Computed values

At the PET-MAD-S 1.6 (machine-learned potential) level, TiAg (P4/mmm) shows a unit cell volume (Z = 1) of 33.84 Å³.
At the DFT (r2SCAN) level, HfTaAlC (P-6m2) shows a unit cell volume of 122.0 Å³ and a number of formula units Z of 2.
At the DFT-PBE level, AuGaTe2 (R3m) shows a unit cell volume (hexagonal axes, Z = 3) of 382.3 Å³ and a volume per atom of 31.86 Å³.
According to vdW-DF3-opt1, cesium magnesium iodide (P63/mmc) has a unit cell volume of 390.8 Å³ and a number of formula units Z of 2.
At the DFT-PBEsol level, TaPd (P4/mmm) shows a unit cell volume of 31.53 Å³, a number of atoms in the cell of 2 and a volume per atom of 15.76 Å³.
At the DFT-PBE level, SrZrO3 (P4mm) shows a unit cell volume of 73.77 Å³, a number of formula units Z of 1 and a volume per atom of 14.75 Å³.
At the MACE-MPA-0 (machine-learned potential) level, BaPb2SnTe4 (P4/mmm) shows a unit cell volume (Z = 1) of 296.5 Å³.
At the DFT-PBEsol level, Cd3Fe(SO4)4 (Pm) shows a unit cell volume (Z = 1) of 288.5 Å³ and a volume per atom of 12.02 Å³.
According to HSE06+D3, KGe2N3 (Cmc21) has a unit cell volume of 304.8 Å³, a number of formula units Z of 4 and a volume per atom of 12.70 Å³.
At the r2SCAN+rVV10 level, Al6ON5Cl (Cc) shows a unit cell volume of 627.1 Å³ and a number of atoms in the cell of 52.
According to DFT (r2SCAN), KAg2SbS4 (I222) has a unit cell volume (Z = 2) of 409.9 Å³.
According to r2SCANh, CaCrF6 (R-3) has a unit cell volume (hexagonal axes) of 343.0 Å³ and a number of formula units Z of 3.
According to DFT (r2SCAN), Sr2ThSe4 (Pbam) has a unit cell volume of 440.0 Å³ and a number of atoms in the cell of 14.
According to DFT (r2SCAN), Rb2LuIrO6 (Fm-3m) has a unit cell volume (40 atoms) of 558.4 Å³.
At the r2SCAN+D3 level, H7P3O5Cl2 (P1) shows a unit cell volume (17 atoms) of 235.6 Å³.
According to PET-OMAD-S (machine-learned potential), PdSn4 (Ccce) has a unit cell volume (20 atoms) of 469.6 Å³ and a volume per atom of 23.48 Å³.